{"formula": "Ni3Ir", "sg": "Pmm2, #25", "xc": "AM05", "magnetic moment [μB/formula unit]": 2.02}